Within DFT (r2SCAN), the 155Gd nuclear gamma resonance (NGR) spectrum of gadolinium(III) chloride (GdCl3) (P6_3/m) is found to have an isomer shift against a source in SmPd3 (Gd) of 0.64 mm/s, a quadrupole coupling (Gd) of -3.09 mm/s, a field gradient Vzz (Gd) of -7.02 ×10²¹ V/m² and a field gradient's asymmetry (Gd) of 0.00.